DFT results

compound, space group, method, remark, ΔE_mix vs. Immm NaIn2I3 and Immm NaIn2Cl3 [meV/atom]
ordered NaIn2I0.5Cl2.5, "C2/m, monoclinic", r²SCANh, doubtful: it includes the strain energy of another functional's geometry, 5.662